DFT-LDA predicts that AuGaSTe (P3m1, no. 156) has a unit cell volume of 197.7 Å³ and a number of atoms in the cell of 8.
r2SCAN+rVV10 gives half-Heusler MgCuBi a unit-cell volume (12 atoms) of 253.8 Å³.
GGA-PBEsol gives Ta2CoIrSi2 (P-4m2, no. 115) a cell volume of 189.6 Å³ and a number of atoms in the cell of 12.
r²SCAN gives TiTaCu (P4/nmm) a conventional cell volume (Z = 2) of 92.82 Å³ and a volume per atom of 15.47 Å³.